{"formula": "monoclinic KZnInCl₄", "sg": "P2₁/m, no. 11", "xc": "HSE06", "theoretical minimum direct band gap [eV]": 4.72, "theoretical fundamental gap including spin–orbit effects [eV]": 4.40}
{"formula": "monoclinic potassium dichromate", "sg": "C2/c, no. 15", "xc": "r2SCAN", "mh* (∥ b) [m₀]": 9.3, "mh* (∥ c) [m₀]": 16, "a-axis hole mass mh,a [m₀]": 46}
{"formula": "glassy La-Ca-Ti (30 at.% Ca and 26 at.% Ti, balance La)", "xc": "r2SCAN", "remark": "a learned potential made the glass; the alloy has partly unmixed", "harmonic vibrational heat capacity per unit mass at 500 K [J g⁻¹ K⁻¹]": 0.288, "harmonic vibrational heat capacity per unit mass at 600 K [J g⁻¹ K⁻¹]": 0.289}
{"formula": "trigonal TlInUCl₆", "sg": "P3̄1c, no. 163", "xc": "r²SCAN+U", "in-plane (ab) electron effective mass [m₀]": 46, "effective electron mass in the c direction [m₀]": 27}
{"formula": "monoclinic C₄H₄N₈", "sg": "P2₁/c, no. 14", "xc": "r²SCAN+rVV10", "per-atom electron population of the occupied C(2p) states": 2.5, "centre of gravity of the occupied C 2p states with respect to the top of the valence band [eV]": -5.01, "per-atom electron population of the occupied H(1s) states": 0.7, "centre of gravity of the occupied H 1s states with respect to the top of the valence band [eV]": -6.51, "per-atom electron population of the occupied N(2p) states": 3.2, "centre of gravity of the occupied N 2p states with respect to the top of the valence band [eV]": -4.00}
{"formula": "Hf2Zr3Rh", "sg": "R-3m", "xc": "SevenNet-l3i5 (machine-learned potential)", "volume [Å³ per atom]": 21.5}
{"formula": "cubic K₄Cu₃CdF₁₂", "sg": "Im3̄m, no. 229", "xc": "r2SCAN", "dNN(Cu–F) [angstrom]": 1.93, "dNN(Cd–F) [angstrom]": 2.18, "dNN(K–F) [angstrom]": 2.90}
{"formula": "PtAu5Zn6", "sg": "Immm", "xc": "r2SCAN", "wavelength at the reflectance minimum [nm]": 470, "R at the reflectance dip [%]": 55}
{"formula": "hafnon (hafnium silicate)", "case": "under uniaxial strain of +1% in the [001] direction", "xc": "HSE06", "effective mass of electrons [m₀]": 2.81}
{"formula": "tetragonal Nb₄NiGe", "sg": "P4/mcc, no. 124", "xc": "r2SCAN", "incompressibility [GPa]": 194}
{"formula": "triclinic barium hexafluoroarsenate", "sg": "P1, no. 1", "case": "Ge_As defect, site 1a: 0.9 0.67 0.74", "xc": "r²SCAN+rVV10 with HSE06 band edges", "remark": "further charges may be stable", "number of unpaired electrons in the +1 charge state": 0.00, "number of unpaired electrons in the 0 charge state": 1, "number of unpaired electrons in the -1 charge state": 0.00}
{"formula": "orthorhombic bismuth chromite", "xc": "r²SCAN+U", "remark": "with spin-orbit coupling", "E_hull (compound itself excluded from the hull) [meV/atom]": 32}